Computed values

PtS2 (platinum(IV) sulfide) [R-3m, No. 166] | r2SCAN with spin–orbit coupling (remark: The undoped crystal's own electrons and holes change the coefficient by 10 μV/K or more up to 10¹⁸ per cm³ at 900 K, and the second set's often at heavier doping and lower temperature too. Those values hang on the gap, and on giving electrons and holes the same relaxation time. r2SCAN usually makes a gap too narrow. HSE06 gives these bands a gap of 2.11 eV) | intrinsic carrier conc. (T = 900 K) 5.3e+16 cm^-3
InGeSe3 [P-31m, No. 162] | HSE06 with spin–orbit coupling | intrinsic carrier conc. (T = 900 K) 8.7e+15 cm^-3
HfZr2Ni3PdAs4 [Pm, No. 6] | HSE06 with spin–orbit coupling | intrinsic carrier conc. (T = 300 K) 3.6e+20 cm^-3 | intrinsic carrier conc. (T = 600 K) 4.1e+20 cm^-3 | intrinsic carrier conc. (T = 900 K) 5.1e+20 cm^-3
AlTaS4 [P2/m, No. 10] | r2SCAN with spin–orbit coupling (remark: The undoped crystal's own electrons and holes change the coefficient by 10 μV/K or more up to 10¹⁸ per cm³ at 300 K, up to 10²⁰ at 600 K and up to 10²⁰ at 900 K, and the second set's often at heavier doping and lower temperature too. Those values, of which some even have their sign reversed, hang on the gap, and on giving electrons and holes the same relaxation time. r2SCAN usually makes a gap too narrow. HSE06 gives these bands a gap of 0.55 eV) | intrinsic carrier conc. (T = 300 K) 4.5e+17 cm^-3 | intrinsic carrier conc. (T = 600 K) 1.1e+19 cm^-3 | intrinsic carrier conc. (T = 900 K) 4.5e+19 cm^-3
SrZn2As2 [P-3m1] | r2SCAN with spin–orbit coupling (remark: The undoped crystal's own electrons and holes change the coefficient by 10 μV/K or more up to 10¹⁹ per cm³ at 900 K, and the second set's often at heavier doping and lower temperature too. Those values hang on the gap, and on giving electrons and holes the same relaxation time. r2SCAN usually makes a gap too narrow. HSE06 gives these bands a gap of 1.05 eV) | intrinsic carrier conc. (T = 300 K) 3.5e+13 cm^-3 | intrinsic carrier conc. (T = 600 K) 5e+16 cm^-3 | intrinsic carrier conc. (T = 900 K) 7.9e+17 cm^-3
AgIn2SbTe2 [I-4m2, No. 119] | HSE06 with spin–orbit coupling | intrinsic carrier conc. (T = 300 K) 4.8e+15 cm^-3 | intrinsic carrier conc. (T = 600 K) 2.8e+17 cm^-3 | intrinsic carrier conc. (T = 900 K) 1.5e+18 cm^-3
Rh3InPbS2 [R-3m] | r2SCAN with spin–orbit coupling (remark: The undoped crystal's own electrons and holes change the coefficient by 10 μV/K or more up to 10²¹ per cm³ at 300 K, up to 10²¹ at 600 K and up to 10²¹ at 900 K, and the second set's often at heavier doping and lower temperature too. Those values, of which some even have their sign reversed, hang on the overlap, and on giving electrons and holes the same relaxation time. r2SCAN can close a real gap. HSE06 gives these bands no gap) | intrinsic carrier conc. (T = 300 K) 7.1e+20 cm^-3 | intrinsic carrier conc. (T = 600 K) 7.9e+20 cm^-3 | intrinsic carrier conc. (T = 900 K) 9.3e+20 cm^-3
Cu2CdO4 [I41/amd, No. 141] | r2SCAN with spin–orbit coupling (remark: The undoped crystal's own electrons and holes change the coefficient by 10 μV/K or more up to 10¹⁹ per cm³ at 600 K and up to 10²⁰ at 900 K, and the second set's often at heavier doping and lower temperature too. Those values, of which some even have their sign reversed, hang on the gap, and on giving electrons and holes the same relaxation time. r2SCAN usually makes a gap too narrow. HSE06 gives these bands a gap of 2.40 eV) | intrinsic carrier conc. (T = 600 K) 4.6e+17 cm^-3 | intrinsic carrier conc. (T = 900 K) 1.1e+19 cm^-3
CdGaSbSe [R3m, No. 160] | r2SCAN with spin–orbit coupling (remark: The undoped crystal's own electrons and holes change the coefficient by 10 μV/K or more up to 10¹⁸ per cm³ at 600 K and up to 10¹⁸ at 900 K, and the second set's often at heavier doping and lower temperature too. Those values hang on the gap, and on giving electrons and holes the same relaxation time. r2SCAN usually makes a gap too narrow. HSE06 gives these bands a gap of 0.74 eV) | intrinsic carrier conc. (T = 300 K) 2.1e+14 cm^-3 | intrinsic carrier conc. (T = 600 K) 5.7e+16 cm^-3 | intrinsic carrier conc. (T = 900 K) 5.4e+17 cm^-3
BaIn2P2 [P21/m] | HSE06 with spin–orbit coupling | intrinsic carrier conc. (T = 600 K) 3.7e+15 cm^-3 | intrinsic carrier conc. (T = 900 K) 1.6e+17 cm^-3
PdSb2S4 [P21/c, No. 14] | r2SCAN with spin–orbit coupling (remark: The undoped crystal's own electrons and holes change the coefficient by 10 μV/K or more up to 10¹⁹ per cm³ at 900 K, and the second set's often at heavier doping and lower temperature too. Those values hang on the gap, and on giving electrons and holes the same relaxation time. r2SCAN usually makes a gap too narrow. HSE06 gives these bands a gap of 1.40 eV) | intrinsic carrier conc. (T = 600 K) 4.6e+16 cm^-3 | intrinsic carrier conc. (T = 900 K) 1.3e+18 cm^-3
WMo2S6 [P3m1, No. 156] | r2SCAN with spin–orbit coupling (remark: The undoped crystal's own electrons and holes change the coefficient by 10 μV/K or more up to 10¹⁸ per cm³ at 900 K, and the second set's often at heavier doping and lower temperature too. Those values hang on the gap, and on giving electrons and holes the same relaxation time. r2SCAN usually makes a gap too narrow. HSE06 gives these bands a gap of 1.45 eV) | intrinsic carrier conc. (T = 600 K) 4.3e+15 cm^-3 | intrinsic carrier conc. (T = 900 K) 2.6e+17 cm^-3
AgAuS [P21/m, No. 11] | HSE06 with spin–orbit coupling | intrinsic carrier conc. (T = 600 K) 1.4e+16 cm^-3 | intrinsic carrier conc. (T = 900 K) 3.1e+17 cm^-3
Cu2MgTiSe4 [I-42m, No. 121] | HSE06 with spin–orbit coupling | intrinsic carrier conc. (T = 900 K) 9.7e+15 cm^-3